According to r2SCAN meta-GGA, TiZr6Sb2 (space group P-62m) has an E above hull of 26 meV atom⁻¹, a cohesive energy Ec of 5.37 eV atom⁻¹, a total DOS at the Fermi energy of 0.50 per eV per atom, an unenhanced Sommerfeld coefficient γ of 10.62 mJ/(mol K²), a crystallographic density Dx of 6.91 g cm⁻³ and a ΔHf (incl. SOC) of -0.487 eV atom⁻¹. At the r2SCAN meta-GGA level, Zn2Cu2PtNi2 (space group C2/m) shows an E above hull of 88 meV atom⁻¹, a cohesive energy Ec of 3.85 eV atom⁻¹, a total DOS at the Fermi energy of 0.57 per eV per atom, an unenhanced Sommerfeld coefficient γ of 9.38 mJ/(mol K²), a crystallographic density Dx of 11.06 g cm⁻³ and a ΔHf (incl. SOC) of -0.172 eV atom⁻¹. At the r2SCAN meta-GGA level, MnFe2Ge3 (space group Cmmm) shows an E above hull of 54 meV atom⁻¹, a cohesive energy Ec of 4.07 eV atom⁻¹, a total DOS at the Fermi energy of 0.43 per eV per atom, an unenhanced Sommerfeld coefficient γ of 6.00 mJ/(mol K²) and a crystallographic density Dx of 7.23 g cm⁻³. According to r2SCAN meta-GGA, CaC6 (space group R-3m) has an E above hull of 37 meV atom⁻¹, a cohesive energy Ec of 6.89 eV atom⁻¹, a total DOS at the Fermi energy of 0.20 per eV per atom, an unenhanced Sommerfeld coefficient γ of 3.29 mJ/(mol K²) and a crystallographic density Dx of 2.57 g cm⁻³.